DFT (PBEsol) run on LaMg₂P₂ [P-3m1, No. 164] finished: shear modulus μ = 47 GPa, Young's modulus E = 115 GPa
r2SCAN+rVV10 run on β-VO(SO₄) finished: shear modulus μ = 47 GPa, Young's modulus E = 114 GPa